{"formula": "Sc5CoAg2", "sg": "No. 55", "xc": "r²SCAN", "field gradient Vzz (Co) [×10²¹ V/m²]": 6.85, "field gradient's asymmetry (Co)": 0.31, "quadrupole coupling size (Co) [MHz]": 69.6, "highest NQR line (Co) [MHz]": 14.8, "field gradient Vzz (Ag) [×10²¹ V/m²]": 6.52, "field gradient's asymmetry (Ag)": 0.93}
{"formula": "BaAg3Sb2", "sg": "No. 12", "xc": "r2SCAN+rVV10", "field gradient Vzz (Ba) [×10²¹ V/m²]": 0.81, "field gradient's asymmetry (Ba)": 0.67, "quadrupole coupling size (Ba) [MHz]": 4.63, "highest NQR line (Ba) [MHz]": 2.48}